DFT results

Er2Be2GeO7 (P-421m) | HSE | ion-clamped dielectric constant: 3.40 | RI: 1.84 | birefringence Δn: 0.036 | optical reflectivity at photon energies below Eg: 0.088 | electronic polarizability: 13.5 Å³ per formula unit
GaNbF6 (Fm-3m) | SevenNet-0 (machine-learned potential) | lowest q = 0 optical phonon frequency ν_opt (minus sign if imaginary): -59.95 cm-1
LaAgOS (P4/nmm), substitutional N on the O site | r2SCAN with HSE06 band edges (remark: The perfect crystal gains by a distortion that a defect or a carrier set off in another calculation, so it is probably unstable at 0 K, and these numbers are for the undistorted form) | unpaired-electron count n_unp at a net charge of +2: 1 | unpaired-electron count n_unp at a net charge of +1: 0.00 | unpaired-electron count n_unp at a net charge of -1: 0.00
Y3WO6(BO3) (P63), at 600 K | r²SCAN | frequency at which the normalised accumulated lattice thermal conductivity for 100 nm crystallites reaches 50%: 62 cm-1 | frequency at which the normalised accumulated lattice thermal conductivity for 100 nm crystallites reaches 90%: 325 cm-1
KScO2 (I-42d) | HSE | calculated band gap Eg: 5.20 eV
LiMg6N4 (P-43m) | GGA-PBEsol | total magnetic moment per atom: 0.00 Bohr magnetons per atom
ordered In0.75Al0.25P (P-43m), In vacancy defect | HSE | trap level Et − Ev (3+/+): 0.49 eV | trap depth Ec − Et (3+/+): 1.51 eV
Hf3Ru4Ga (R-3m) | r²SCAN | C11: 338 GPa | C12: 138 GPa | C13: 156 GPa | C33: 336 GPa | C44: 99.4 GPa | C14: 13.5 GPa
orthorhombic Ga2Se3 | r2SCAN+rVV10 | electric field gradient (EFG) Vzz at gallium nuclei: -5.13 ×10²¹ V/m² | EFG asymmetry parameter η at the Ga site: 0.01 | magnitude of e²qQ/h at the Ga site: 21.2 MHz | frequency of the uppermost Ga NQR line: 10.6 MHz
Sc8C3ON3 (R-3m) | r²SCAN | wavelength at the reflectance minimum: 600 nm | reflectivity at the bottom of the spectral dip: 30 %
C11H15N3O3S (P-1) | r2SCAN+rVV10 shifted to the HSE06 gap | long-wavelength refractive index: 1.78 | ion-clamped dielectric constant: 3.17 | n at 589 nm: 1.83 | long-wavelength refractive-index anisotropy: 0.333 | birefringence Δn at 589 nm: 0.405 | Abbe number Vd: 19
La2CoCu3Ge4 (P-4m2) | r²SCAN | density ρ: 7.54 g/cm^3
InGa3P3Sb (R3m), under biaxial strain of -0.5% in the (0001) plane | r²SCAN | lattice parameter a: 4.035 angstrom | lattice constant c: 39.99 angstrom | density ρ: 4.758 g/cm^3 | average distance from each atom to its closest neighbor: 2.420 angstrom | minimum first-shell coordination distance d_min of Sb: 2.550 angstrom | d_max from Sb to its first coordination shell: 2.642 angstrom
Sr4Ir2In3 (C2/m) | r²SCAN | unscreened plasma frequency: 2.82 eV | rms band velocity at the Fermi level: 3.99 ×10⁵ m/s | ρ0λ product: 26.7 ×10⁻¹⁶ Ω m² | minimum plasma energy ħω_p: 2.18 eV | largest principal plasma frequency: 3.37 eV | product of bulk resistivity and mean free path (ρ0λ) along the optimal axis: 18.8 ×10⁻¹⁶ Ω m²
amorphous O62.5Al25Si12.5, substitutional W on the Al site | HSE (remark: this method failed its lab check; a learned potential made the glass; HSE06 spreads holes too much in silica) | σ of ε(+2/+1) − E_VBM over sites: 0.26 eV | σ of ε(+1/0) − E_VBM over sites: 0.36 eV | σ of ε(0/-1) − E_VBM over sites: 0.32 eV
Ag4MnGe2S7 (Cc) | r²SCAN | separation of the two highest valence bands in the VBM spin channel: 0.03 eV
NiPdGa2 (P21) | r²SCAN | electric field gradient (EFG) Vzz at nickel nuclei: 0.57 ×10²¹ V/m² | EFG asymmetry parameter η at the Ni site: 0.75 | magnitude of e²qQ/h at the Ni site: 2.25 MHz | frequency of the uppermost Ni NQR line: 1.23 MHz | electric field gradient (EFG) Vzz at palladium nuclei: 1.01 ×10²¹ V/m² | EFG asymmetry parameter η at the Pd site: 0.82
Ca3HfSi2O9 (P21/c) | HSE | ion-clamped dielectric constant: 2.97 | RI: 1.72 | birefringence Δn: 0.019 | optical reflectivity at photon energies below Eg: 0.070 | electronic polarizability: 18.4 Å³ per formula unit
SrY2S4 (Pnma) | an optimally tuned hybrid with spin-orbit coupling | calculated band gap Eg: 3.39 eV [lab value: band gap 3.1 eV (orthorhombic)]
C7H11KO9S (P-1) | HSE | calculated direct band gap: 4.29 eV | calculated band-gap energy (incl. SOC): 4.25 eV
Zr3Cr2Mn7 (R-3m) | r²SCAN | unscreened plasma frequency: 2.53 eV | rms band velocity at the Fermi level: 2.31 ×10⁵ m/s | ρ0λ product: 19.2 ×10⁻¹⁶ Ω m² | minimum plasma energy ħω_p: 2.43 eV | largest principal plasma frequency: 2.58 eV | product of bulk resistivity and mean free path (ρ0λ) along the optimal axis: 17.9 ×10⁻¹⁶ Ω m²
FeTaF6 (Fm-3m) | GGA-PBEsol (remark: without LO-TO splitting) | highest-frequency Γ mode without LO–TO splitting: 581 cm-1
Cu2BeSnSe4 (I-4), p-type carriers | HSE06 + spin-orbit coupling | maximum power factor divided by relaxation time at 300 K with a Seebeck coefficient magnitude of at least 100 μV/K: 9.1 ×10¹⁰ W/(m K² s)
La3PtIn (C2/m) | r²SCAN | bulk elastic modulus: 37 GPa
MoCl3 (P-31c) | r2SCAN+U+rVV10 | mean on-site force constant Φii of Mo: 240 N/m | mean on-site force constant Φii of Cl: 102 N/m
GdPd5 (Cmmm) | r²SCAN | average vacancy-set energy: 1.33 eV
CrB-type LaGa (Cmcm) | r²SCAN | dν/dP of the highest-wavenumber mode: 6.5 cm-1/GPa | mode Grüneisen parameter of the highest-frequency phonon: 1.66 | minimum mode Grüneisen parameter γ_min (ω ≥ 50 cm-1): 0.2 | K0: 48 GPa
Cr4Ga (I4/m) | GGA-PBEsol | DOS near EF (about ±0.4 eV): 0.696 states/eV per atom
Ce2Ta2C3 (C2/m) | r²SCAN | G: 124 GPa | elastic modulus (E): 303 GPa
ThVO4F (C2/m) | r²SCAN | electron density-of-states effective mass: 2.1 mₑ | effective density of states in the conduction band at 300 K: 7.6e+19 cm⁻³ | energy of the next conduction band above the lowest one: 0.10 eV | hole effective mass: 4.0 mₑ | hole DOS effective mass: 4.7 mₑ | effective density of states in the valence band at 300 K: 2.5e+20 cm⁻³
Pr3OsI3 (P21/m) | r2SCAN+rVV10 (remark: 4f levels left out) | energy above the hull (EAH): 0.0 meV atom⁻¹ | density ρ: 6.64 g/cm^3 | formation energy per atom including spin-orbit coupling: -1.097 eV atom⁻¹
Ni9InAl2 (P4/mmm) | r²SCAN | Im ε_inter at ħω = 0.5 eV: 35 | Im ε_inter at ħω = 0.75 eV: 56 | Im ε_inter at ħω = 1 eV: 59 | Im ε_inter at ħω = 1.25 eV: 51 | Im ε_inter at ħω = 1.5 eV: 40 | Im ε_inter at ħω = 2 eV: 22